| Compound | Space group | Method | PD bandwidth [GHz] | Product of 3 dB bandwidth and QE [GHz] | Photocurrent density at saturation [A/cm²] | Quantum efficiency at a wavelength of 850 nm [%] |
|---|---|---|---|---|---|---|
| Cd2HgSeTe2 | Cmc2_1 | a photodiode's simulation (drift-diffusion, with HSE06's gap and carriers and r²SCAN+rVV10's spectrum) | 30.75 | 28.59 | 6409.0 | 93 |